Computed values

## ZrAgZn14 (Amm2)
DFT (r2SCAN) results
zirconium electric field gradient (Vzz): 2.37 ×10²¹ V/m²
EFG asymmetry parameter η at the Zr site: 0.10
magnitude of the Zr quadrupole coupling constant: 10.1 MHz
highest nuclear quadrupole resonance frequency of zirconium: 3.02 MHz
silver electric field gradient (Vzz): -6.66 ×10²¹ V/m²
EFG asymmetry parameter η at the Ag site: 0.04